First-principles data

We ran r2SCAN-L on Ta<sub>2</sub>NbReSe<sub>8</sub> (Pmm2) and found that its electronic density of states near the Fermi level (within about 0.4 eV) is 0.388 states/eV per atom. When the neutral V<sub>N</sub> defect (5-fold site) in Ca<sub>5</sub>TaN<sub>4</sub>F<sub>2</sub> (Amm2) (supercell of 36 atoms) is calculated with PBEsol (remark: doubtful: a missing or small moment may come from starting with too little spin, or none), the electronic density of states near the Fermi level (within about 0.4 eV) is 0.231 states/eV per atom. When In substituting for Ge (site 2 of 3) in La2PdAu3Ge4 (P-4m2) (1 in 16) is calculated with r2SCAN, the electronic density of states near the Fermi level (within about 0.4 eV) is 0.414 states/eV per atom. When La3Pt2Cu2Ge4 (Immm) is calculated with EV93, the electronic density of states near the Fermi level (within about 0.4 eV) is 0.629 states/eV per atom. When Hf<sub>3</sub>Zr<sub>3</sub>MnInBi (P-6) ((1,1) superlattice) is calculated with HSE06, the electronic density of states near the Fermi level (within about 0.4 eV) is 0.687 states/eV per atom. When the neutral V<sub>Ge</sub> defect in Ca<sub>3</sub>Ga<sub>2</sub>Ge<sub>2</sub> (Immm) (supercell of 35 atoms) is calculated with HSEsol, the electronic density of states near the Fermi level (within about 0.4 eV) is 0.276 states/eV per atom. When TiSn3S4Te4 (C2) (-0.75% biaxial strain in the (100) plane) is calculated with r2SCAN, the electronic density of states near the Fermi level (within about 0.4 eV) is 0.344 states/eV per atom, the elastic strain energy is 0.391 meV per atom and the direction-averaged in-plane stress σ<sub>ip</sub> (positive for tension) is -0.278 GPa. When the Bi<sub>Cu</sub> defect in dicalcium cuprate (Immm) (Bi doping level: 20%) is calculated with vdW-DF-cx, the electronic density of states near the Fermi level (within about 0.4 eV) is 0.166 states/eV per atom.